Simulation summary

orthorhombic ZnGeN2(010)/orthorhombic SnWO4(010) was studied in r2SCAN+rVV10, where its interface separation energy equals 1.14 J m-2, its shortest interatomic distance across the interface equals 2.13 angstrom and its interface dipole barrier equals 0.85 eV.

Within r2SCAN+rVV10, tetragonal Cr5B3(001)/cubic ZnS(100) (remark: this method failed a lab check: work of separation) is found to have an interface separation energy of 3.09 J m-2.